{"formula": "ordered TeI0.75Cl0.25", "sg": "P-1", "xc": "r²SCAN+D4", "net spin moment [μ_B/atom]": 0.00}
{"formula": "B3Be2Ni2", "sg": "C2/c", "xc": "PBE", "density ρ [g/cm^3]": 5.21, "atomization energy per atom [eV atom⁻¹]": 5.19, "total DOS at the Fermi energy [per eV per atom]": 0.21}
{"formula": "tetragonal bismuth oxide iodide", "xc": "r²SCAN+rVV10", "calculated minimum vertical gap of the isolated monolayer minus its band gap [eV]": 0.42, "monolayer ionization potential [eV]": 6.59, "work function difference ΔΦ between the two faces of a free-standing layer [eV]": 0.00, "calculated Eg(monolayer) − Eg(bulk) [eV]": 0.02, "net magnetic moment per unit area of a freestanding monolayer [μB per nm²]": 0}
{"formula": "niobium diselenide", "sg": "P63/mmc", "case": "nanosheet, 1 monolayer", "xc": "r²SCAN+rVV10", "cleavage energy [J/m2]": 0.38}
{"formula": "S4ScTa", "sg": "P2/c", "xc": "derived from perturbation theory for the dielectric response (r²SCAN)", "largest principal refractive index": 3.29, "largest principal component of the Born dynamical charge on scandium [e]": 5.08}
{"formula": "Au2Cs2S4Sn", "sg": "Fddd", "xc": "r²SCAN", "density ρ [g/cm^3]": 5.36, "formation energy with respect to competing phases [meV per atom]": -31, "atomization energy per atom [eV atom⁻¹]": 3.43}
{"formula": "β1-Cu3Al", "sg": "Fm-3m", "case": "at 15 GPa", "xc": "PBEsol", "average DOS within approximately ±0.2 eV of the Fermi level [states/eV per atom]": 0.255, "mean Fermi velocity ⟨vF⟩ [10⁵ m/s]": 11.89, "direction-averaged Drude plasma frequency [eV]": 9.416, "ρ × λ (directional average) [10⁻¹⁶ Ω m²]": 6.743}
{"formula": "Br2Cd3Te2", "sg": "P-4m2", "xc": "r²SCAN+rVV10", "volume per atom [Å3/atom]": 33.3}